Formula	Symmetry	Case	Functional	Remark	Result
KCuMnCl6	C2	-	r2SCAN+SOC	-	spin magnetisation 0.25 T
tetragonal GeO2(100)/PbS(100) junction	-	-	r2SCAN+rVV10 with HSE06 band edges	-	valence offset (film less substrate) -3.68 eV
L12 Fe3Ge	-	chromium-on-iron substitution, site fraction 1/24	PBEsol+DMFT	-	largest lasting moment of a d shell in the paramagnet 1.836 μB; largest instantaneous moment of a d shell 2.547 μB
amorphous 33.1Lu2O3-62.1ZrO2-4.8Ta2O5 (mol%)	-	-	r2SCAN+rVV10	a learned potential made the glass	harmonic heat capacity (500 K) 0.379 J/(g K); harmonic heat capacity (600 K) 0.390 J/(g K)
CaCuN	P42/mmc, no. 131	300 K	r²SCAN	-	frequency below which heat is carried (50%) 121 cm-1; frequency below which heat is carried (90%) 236 cm-1
Fe3CoAs4	Pm	-	r²SCAN	-	electrons per atom (filled shells, As 4p) 3.6; band centre from the Fermi level (filled shells, As 4p) -4.52 eV
Na2O	Fm-3m, no. 225	-	SCAN	-	computed band gap 2.65 eV
byströmite (MgSb2O6)	-	600 K	r²SCAN	-	frequency below which heat is carried in 100 nm grains (50%) 113 cm-1; frequency below which heat is carried in 100 nm grains (90%) 294 cm-1